Simulation summary

Mn₂PdNi₆ (No. 12) | GGA-PBEsol (remark: another spin order may be lower) | total magnetic moment per formula unit 9.75 μB
Y₃N₂ (No. 166) | r²SCAN+rVV10 (remark: the magnetic order is undecided) | total magnetic moment per formula unit 0.17 μB